Simulation summary

compound; space group; case; functional; remark; result
NiNbGe; Pnma, orthorhombic; -; r2SCAN; -; "electrons per atom (filled shells, Nb 4d) 4.3; band centre from the Fermi level (filled shells, Nb 4d) -2.59 eV; electrons per atom (filled shells, Ni 3d) 8.9; band centre from the Fermi level (filled shells, Ni 3d) -2.32 eV; electrons per atom (filled shells, Ge 4s) 1.3; band centre from the Fermi level (filled shells, Ge 4s) -9.90 eV"
IrBa₂Si; P3̄m1, trigonal; -; r2SCAN; -; "states at the Fermi level per eV per atom of its element (Ba 5d) 0.40; states at the Fermi level per eV per atom of its element (Ir 5d) 0.31; states at the Fermi level per eV per atom of its element (Si 3p) 0.24"
La₂SrO₄; Fd3̄m, cubic; Sr-on-La antisite defect (SrLa); r2SCAN with HSE06 band edges; further charges may be stable; "transition level above valence band (0/-1) 0.88 eV; transition level below conduction band (0/-1) 4.26 eV"
AlIrTcTa; P4₂/mmc, tetragonal; -; PET-OMAD-S (machine-learned potential); -; energy of formation -0.63 eV per atom
Zn₃P₂S₈; P4̄n2, tetragonal; Zn-site In (InZn), site 4h at 0 0.5 0.02, in the growth that favours it most; r2SCAN with HSE06 band edges; further charges may be stable; "formation energy with Fermi level at valence band top (charge +1) -0.61 eV; formation energy with Fermi level at valence band top (charge 0) 1.95 eV; formation energy with Fermi level at valence band top (charge -1) 4.33 eV"
NiTi2O2(PO4)2; P21/c; at 300 K; r2SCAN+U; -; "lattice thermal conductivity (a) 6.3 W/(m K); lattice thermal conductivity (b) 5.8 W/(m K); lattice thermal conductivity (c) 5.4 W/(m K)"
TlRbCO₃; C2/m, monoclinic; -; r2SCAN; -; energy of formation -1.55 eV per atom
ordered Hf₀.₅Zr₀.₅O₂; I4₁md, tetragonal; at 300 K; r2SCAN; -; "cubic forces at classical thermal displacements percent of harmonic 14; four phonon percent of heat carrying phonons scattering 6; tunnelling percent of conductivity 4"